Computed values

F3 V1 (space group R-3c) / PET-OMat-S (machine-learned potential) / unit cell volume (hexagonal axes, Z = 6): 339.3 Å³